{"formula": "WO3", "sg": "Pbcm", "case": "electron transport", "xc": "r²SCAN + SOC", "thermoelectric power at 900 K and a carrier density of 1e+18 cm⁻³ [μV/K]": -639, "thermoelectric power at 900 K and a carrier density of 1e+19 cm⁻³ [μV/K]": -441, "thermoelectric power at 900 K and a carrier density of 1e+20 cm⁻³ [μV/K]": -250, "thermoelectric power at 900 K and a carrier density of 1e+21 cm⁻³ [μV/K]": -93}
{"formula": "Ir4Si5", "sg": "P2_1/m", "case": "electron transport", "xc": "r²SCAN + SOC", "remark": "The undoped crystal's own electrons and holes change the coefficient by 10 μV/K or more up to 10²¹ per cm³ at 300 K, up to 10²¹ at 600 K and up to 10²¹ at 900 K, and the second set's often at heavier doping and lower temperature too. Those values hang on the overlap, and on giving electrons and holes the same relaxation time. HSE06 gives these bands no gap", "thermoelectric power at 900 K and a carrier density of 1e+18 cm⁻³ [μV/K]": -4, "thermoelectric power at 900 K and a carrier density of 1e+19 cm⁻³ [μV/K]": -4, "thermoelectric power at 900 K and a carrier density of 1e+20 cm⁻³ [μV/K]": -4, "thermoelectric power at 900 K and a carrier density of 1e+21 cm⁻³ [μV/K]": -1}
{"formula": "Ag3(NO3)2(N3)", "sg": "Cmc2_1", "case": "mobile holes (h⁺)", "xc": "r²SCAN + SOC", "thermoelectric power at 900 K and a carrier density of 1e+18 cm⁻³ [μV/K]": 787, "thermoelectric power at 900 K and a carrier density of 1e+19 cm⁻³ [μV/K]": 589, "thermoelectric power at 900 K and a carrier density of 1e+20 cm⁻³ [μV/K]": 390, "thermoelectric power at 900 K and a carrier density of 1e+21 cm⁻³ [μV/K]": 189}
{"formula": "Hf7ZrO16", "sg": "P1", "case": "electron transport", "xc": "r²SCAN + SOC", "thermoelectric power at 900 K and a carrier density of 1e+18 cm⁻³ [μV/K]": -796, "thermoelectric power at 900 K and a carrier density of 1e+19 cm⁻³ [μV/K]": -597, "thermoelectric power at 900 K and a carrier density of 1e+20 cm⁻³ [μV/K]": -399, "thermoelectric power at 900 K and a carrier density of 1e+21 cm⁻³ [μV/K]": -203}
{"formula": "wolframite-type GaTaO4", "case": "electron transport", "xc": "HSE06 + SOC", "thermoelectric power at 900 K and a carrier density of 1e+18 cm⁻³ [μV/K]": -735, "thermoelectric power at 900 K and a carrier density of 1e+19 cm⁻³ [μV/K]": -537, "thermoelectric power at 900 K and a carrier density of 1e+20 cm⁻³ [μV/K]": -342, "thermoelectric power at 900 K and a carrier density of 1e+21 cm⁻³ [μV/K]": -166}
{"formula": "Ca3PN", "sg": "Pm-3m", "case": "mobile holes (h⁺)", "xc": "HSE06 + SOC", "thermoelectric power at 900 K and a carrier density of 1e+18 cm⁻³ [μV/K]": 619, "thermoelectric power at 900 K and a carrier density of 1e+19 cm⁻³ [μV/K]": 422, "thermoelectric power at 900 K and a carrier density of 1e+20 cm⁻³ [μV/K]": 232, "thermoelectric power at 900 K and a carrier density of 1e+21 cm⁻³ [μV/K]": 87}
{"formula": "Hg2CdS3", "sg": "Cmc2_1", "case": "mobile holes (h⁺)", "xc": "HSE06 + SOC", "thermoelectric power at 900 K and a carrier density of 1e+18 cm⁻³ [μV/K]": 677, "thermoelectric power at 900 K and a carrier density of 1e+19 cm⁻³ [μV/K]": 510, "thermoelectric power at 900 K and a carrier density of 1e+20 cm⁻³ [μV/K]": 315, "thermoelectric power at 900 K and a carrier density of 1e+21 cm⁻³ [μV/K]": 139}
{"formula": "half-Heusler NbCoSn", "case": "mobile holes (h⁺)", "xc": "HSE06 + SOC", "thermoelectric power at 900 K and a carrier density of 1e+18 cm⁻³ [μV/K]": 852, "thermoelectric power at 900 K and a carrier density of 1e+19 cm⁻³ [μV/K]": 674, "thermoelectric power at 900 K and a carrier density of 1e+20 cm⁻³ [μV/K]": 477, "thermoelectric power at 900 K and a carrier density of 1e+21 cm⁻³ [μV/K]": 282}
{"formula": "HgCd4Se5", "sg": "R3m", "case": "mobile holes (h⁺)", "xc": "HSE06 + SOC", "thermoelectric power at 900 K and a carrier density of 1e+18 cm⁻³ [μV/K]": 537, "thermoelectric power at 900 K and a carrier density of 1e+19 cm⁻³ [μV/K]": 414, "thermoelectric power at 900 K and a carrier density of 1e+20 cm⁻³ [μV/K]": 230, "thermoelectric power at 900 K and a carrier density of 1e+21 cm⁻³ [μV/K]": 102}
{"formula": "Rb2U2O7", "sg": "P2_1/c", "case": "mobile holes (h⁺)", "xc": "HSE06 + SOC", "thermoelectric power at 900 K and a carrier density of 1e+18 cm⁻³ [μV/K]": 771, "thermoelectric power at 900 K and a carrier density of 1e+19 cm⁻³ [μV/K]": 572, "thermoelectric power at 900 K and a carrier density of 1e+20 cm⁻³ [μV/K]": 374, "thermoelectric power at 900 K and a carrier density of 1e+21 cm⁻³ [μV/K]": 178}
{"formula": "rocksalt KH", "case": "electron transport", "xc": "HSE06 + SOC", "thermoelectric power at 900 K and a carrier density of 1e+18 cm⁻³ [μV/K]": -679, "thermoelectric power at 900 K and a carrier density of 1e+19 cm⁻³ [μV/K]": -481, "thermoelectric power at 900 K and a carrier density of 1e+20 cm⁻³ [μV/K]": -286, "thermoelectric power at 900 K and a carrier density of 1e+21 cm⁻³ [μV/K]": -115}
{"formula": "Li2BeH4", "sg": "P21/c", "case": "holes", "xc": "HSE06 + SOC", "thermoelectric power at 900 K and a carrier density of 1e+18 cm⁻³ [μV/K]": 787, "thermoelectric power at 900 K and a carrier density of 1e+19 cm⁻³ [μV/K]": 589, "thermoelectric power at 900 K and a carrier density of 1e+20 cm⁻³ [μV/K]": 391, "thermoelectric power at 900 K and a carrier density of 1e+21 cm⁻³ [μV/K]": 196}
{"formula": "In3HfF7", "sg": "Cm", "case": "holes", "xc": "HSE06 + SOC", "thermoelectric power at 900 K and a carrier density of 1e+18 cm⁻³ [μV/K]": 739, "thermoelectric power at 900 K and a carrier density of 1e+19 cm⁻³ [μV/K]": 540, "thermoelectric power at 900 K and a carrier density of 1e+20 cm⁻³ [μV/K]": 342, "thermoelectric power at 900 K and a carrier density of 1e+21 cm⁻³ [μV/K]": 144}
{"formula": "BaZnV2O7", "sg": "P21/c", "case": "electrons", "xc": "r²SCAN + SOC", "remark": "The electrons are so heavy that they may hop rather than move in bands, which the calculation assumes", "thermoelectric power at 900 K and a carrier density of 1e+18 cm⁻³ [μV/K]": -818, "thermoelectric power at 900 K and a carrier density of 1e+19 cm⁻³ [μV/K]": -619, "thermoelectric power at 900 K and a carrier density of 1e+20 cm⁻³ [μV/K]": -420, "thermoelectric power at 900 K and a carrier density of 1e+21 cm⁻³ [μV/K]": -220}
{"formula": "Hf2Ni2GaSb", "sg": "I-42d", "case": "mobile holes (h⁺)", "xc": "r²SCAN + SOC", "remark": "The undoped crystal's own electrons and holes change the coefficient by 10 μV/K or more up to 10¹⁹ per cm³ at 600 K and up to 10²⁰ at 900 K, and the second set's often at heavier doping and lower temperature too. Those values, of which some even have their sign reversed, hang on the gap, and on giving electrons and holes the same relaxation time. HSE06 gives these bands a gap of 0.50 eV", "thermoelectric power at 900 K and a carrier density of 1e+18 cm⁻³ [μV/K]": -125, "thermoelectric power at 900 K and a carrier density of 1e+19 cm⁻³ [μV/K]": 37, "thermoelectric power at 900 K and a carrier density of 1e+20 cm⁻³ [μV/K]": 332, "thermoelectric power at 900 K and a carrier density of 1e+21 cm⁻³ [μV/K]": 168}
{"formula": "SrLa4ON4", "sg": "I4/m", "case": "electron transport", "xc": "r²SCAN + SOC", "remark": "The undoped crystal's own electrons and holes change the coefficient by 10 μV/K or more up to 10¹⁸ per cm³ at 600 K and up to 10¹⁹ at 900 K, and the second set's often at heavier doping and lower temperature too. Those values hang on the gap, and on giving electrons and holes the same relaxation time. r2SCAN usually makes a gap too narrow. HSE06 gives these bands a gap of 1.31 eV", "thermoelectric power at 900 K and a carrier density of 1e+18 cm⁻³ [μV/K]": -286, "thermoelectric power at 900 K and a carrier density of 1e+19 cm⁻³ [μV/K]": -423, "thermoelectric power at 900 K and a carrier density of 1e+20 cm⁻³ [μV/K]": -265, "thermoelectric power at 900 K and a carrier density of 1e+21 cm⁻³ [μV/K]": -94}
{"formula": "GaSnSbO6", "sg": "P-31c", "case": "electron transport", "xc": "r²SCAN + SOC", "thermoelectric power at 900 K and a carrier density of 1e+18 cm⁻³ [μV/K]": -443, "thermoelectric power at 900 K and a carrier density of 1e+19 cm⁻³ [μV/K]": -250, "thermoelectric power at 900 K and a carrier density of 1e+20 cm⁻³ [μV/K]": -93}
{"formula": "Sr3GeN3", "sg": "R-3", "case": "holes", "xc": "r²SCAN + SOC", "remark": "The undoped crystal's own electrons and holes change the coefficient by 10 μV/K or more up to 10¹⁹ per cm³ at 600 K and up to 10²⁰ at 900 K, and the second set's often at heavier doping and lower temperature too. Those values, of which some even have their sign reversed, hang on the gap, and on giving electrons and holes the same relaxation time. r2SCAN usually makes a gap too narrow. HSE06 gives these bands a gap of 0.79 eV", "thermoelectric power at 900 K and a carrier density of 1e+18 cm⁻³ [μV/K]": -35, "thermoelectric power at 900 K and a carrier density of 1e+19 cm⁻³ [μV/K]": 51, "thermoelectric power at 900 K and a carrier density of 1e+20 cm⁻³ [μV/K]": 288, "thermoelectric power at 900 K and a carrier density of 1e+21 cm⁻³ [μV/K]": 133}
{"formula": "BiAsS3", "sg": "Pnma", "case": "holes", "xc": "r²SCAN + SOC", "remark": "The undoped crystal's own electrons and holes change the coefficient by 10 μV/K or more up to 10¹⁹ per cm³ at 900 K, and the second set's often at heavier doping and lower temperature too. Those values hang on the gap, and on giving electrons and holes the same relaxation time. r2SCAN usually makes a gap too narrow. HSE06 gives these bands a gap of 1.29 eV", "thermoelectric power at 900 K and a carrier density of 1e+19 cm⁻³ [μV/K]": 525, "thermoelectric power at 900 K and a carrier density of 1e+20 cm⁻³ [μV/K]": 352, "thermoelectric power at 900 K and a carrier density of 1e+21 cm⁻³ [μV/K]": 160}
{"formula": "zircon-type ScAsO4", "sg": "I41/amd", "case": "electrons", "xc": "HSE06 + SOC", "thermoelectric power at 900 K and a carrier density of 1e+18 cm⁻³ [μV/K]": -583, "thermoelectric power at 900 K and a carrier density of 1e+19 cm⁻³ [μV/K]": -387, "thermoelectric power at 900 K and a carrier density of 1e+20 cm⁻³ [μV/K]": -209, "thermoelectric power at 900 K and a carrier density of 1e+21 cm⁻³ [μV/K]": -104}
{"formula": "LaMg3Bi3", "sg": "R-3", "case": "electron transport", "xc": "r²SCAN + SOC", "remark": "The undoped crystal's own electrons and holes change the coefficient by 10 μV/K or more up to 10¹⁹ per cm³ at 600 K and up to 10¹⁹ at 900 K, and the second set's often at heavier doping and lower temperature too. Those values, of which some even have their sign reversed, hang on the gap, and on giving electrons and holes the same relaxation time. r2SCAN usually makes a gap too narrow. HSE06 gives these bands a gap of 0.48 eV", "thermoelectric power at 900 K and a carrier density of 1e+18 cm⁻³ [μV/K]": 67, "thermoelectric power at 900 K and a carrier density of 1e+19 cm⁻³ [μV/K]": -163, "thermoelectric power at 900 K and a carrier density of 1e+20 cm⁻³ [μV/K]": -321, "thermoelectric power at 900 K and a carrier density of 1e+21 cm⁻³ [μV/K]": -136}
{"formula": "Ba2As6O11", "sg": "P1", "case": "electron transport", "xc": "r²SCAN + SOC", "thermoelectric power at 900 K and a carrier density of 1e+18 cm⁻³ [μV/K]": -758, "thermoelectric power at 900 K and a carrier density of 1e+19 cm⁻³ [μV/K]": -559, "thermoelectric power at 900 K and a carrier density of 1e+20 cm⁻³ [μV/K]": -360, "thermoelectric power at 900 K and a carrier density of 1e+21 cm⁻³ [μV/K]": -157}
{"formula": "Ba2BiSbO6", "sg": "Fm-3m", "case": "electron transport", "xc": "r²SCAN + SOC", "thermoelectric power at 900 K and a carrier density of 1e+18 cm⁻³ [μV/K]": -640, "thermoelectric power at 900 K and a carrier density of 1e+19 cm⁻³ [μV/K]": -443, "thermoelectric power at 900 K and a carrier density of 1e+20 cm⁻³ [μV/K]": -251, "thermoelectric power at 900 K and a carrier density of 1e+21 cm⁻³ [μV/K]": -97}
{"formula": "Tm2O2(CN2)", "sg": "P-3m1", "case": "electron transport", "xc": "HSE06", "thermoelectric power at 900 K and a carrier density of 1e+18 cm⁻³ [μV/K]": -598, "thermoelectric power at 900 K and a carrier density of 1e+19 cm⁻³ [μV/K]": -401, "thermoelectric power at 900 K and a carrier density of 1e+20 cm⁻³ [μV/K]": -212, "thermoelectric power at 900 K and a carrier density of 1e+21 cm⁻³ [μV/K]": -75}